Computed values

crystal; space group; theory; result
Ti2LiO4; P2/m; r²SCAN+U; "volume of the conventional unit cell 149.9 Å³; number of formula units Z 2"
AuPtSr4; P4/mmm; r²SCAN; unit cell volume (Z = 1) 210.1 Å³
PdTiSi; P-62m; GGA-PBEsol; "unit cell volume (Z = 3) 130.5 Å³; volume per atom 14.50 Å³"
TiW2; Cmmm; EAM (force field); volume of the unit cell (Z = 4) 197.2 Å³
Na2SnO6H6; R-3; r²SCAN; unit cell volume (hexagonal axes, 45 atoms) 427.9 Å³
ZnPb3SeTe3; R3m; PET-MAD-S 1.6 (machine-learned potential); "volume of the conventional unit cell (hexagonal axes) 947.9 Å³; number of atoms in the cell 24"
OsCeSi3; I4mm; r²SCAN; "conventional cell volume 177.1 Å³; number of formula units Z 2; volume per atom 17.71 Å³"
Al6IrLa; P4/mmm; SG4; "cell volume (Z = 1) 152.8 Å³; volume per atom 19.10 Å³"
Re2Y2CSi2; C2/m; GGA-PBEsol; "volume of the unit cell (14 atoms) 233.6 Å³; volume per atom 16.68 Å³"
Fe8MnTa3; R3m; r²SCAN; "cell volume (hexagonal axes) 475.6 Å³; number of formula units Z 3"
Mg2GeSe4; Pnma; r²SCANh; "unit cell volume 668.9 Å³; number of formula units Z 4"
NaKSe; F-43m; r²SCAN+D3(BJ); unit cell volume (12 atoms) 377.9 Å³
Mg4ZnCdSe6; C2; HSE; unit cell volume (24 atoms) 494.1 Å³
LaZnAl2Si; Fmm2; GGA-PBEsol; "conventional cell volume (20 atoms) 378.7 Å³; volume per atom 18.94 Å³"
CdHOF; Pmn2_1; SevenNet-0 (machine-learned potential); volume of the unit cell (Z = 2) 96.85 Å³
ZrPdAuPb; F-43m; PET-OMat-S (machine-learned potential); "unit cell volume 324.5 Å³; number of atoms in the cell 16; volume per atom 20.28 Å³"
α-Hg2MoO4; C2/c; rev-vdW-DF2; "unit cell volume 462.6 Å³; number of atoms in the cell 28"
GaLaN2; I-42d; r²SCAN; "volume of the unit cell 232.2 Å³; number of formula units Z 4; volume per atom 14.51 Å³"
VIr2Ni2; C2/m; PET-OMat-S (machine-learned potential); "volume of the unit cell 127.8 Å³; number of atoms in the cell 10"
L12 Cu3Au; -; MS2; cell volume (4 atoms) 51.30 Å³
FeZrO4; C2/c; r²SCAN+U; "cell volume V (24 atoms) 250.3 Å³; volume per atom 10.43 Å³"
Ga3LaO6; Pnma; r²SCAN; "conventional cell volume 907.2 Å³; number of formula units Z 8"
rock salt NaBr; -; PET-OMat-S (machine-learned potential); "unit cell volume 220.0 Å³; number of formula units Z 4"
BrF; Pnma; r²SCAN+rVV10; "unit cell volume (Z = 4) 174.4 Å³; volume per atom 21.80 Å³"